First-principles data

Co2Al5 (space group P63/mmc) was studied in OFR2, where its spin moment of Co equals 0.00 μB.